Calculated properties

Nd3CuSnS7 [P63, no. 173] | r2SCAN | largest Pockels coefficient 1.97 pm/V | largest n3r 35.2 pm/V | largest n3r over the permittivity along the field 2.28 pm/V